Computed values

(310)-oriented tetragonal C2Ca surface [I4/mmm], outermost layer a half layer of C2Ca, subsurface C2Ca, from the bulk band edges by r2SCAN → conduction band minimum below the vacuum level 3.7 eV
(110)-oriented cubic K2O3Sn2 surface, outermost layer a half layer of K2Sn2, subsurface O, from the bulk band edges by r2SCAN → conduction band minimum below the vacuum level 0.5 eV
(110)-oriented monoclinic F2O9Pb2Ti4 surface [C2/m], outermost layer Pb, subsurface O, from the bulk band edges by r2SCAN → conduction band minimum below the vacuum level 3.8 eV
(100)-oriented orthorhombic Al2InNP2 surface [Imm2], 3.8-Å-thick slab by HSE06 → conduction band minimum below the vacuum level 3.1 eV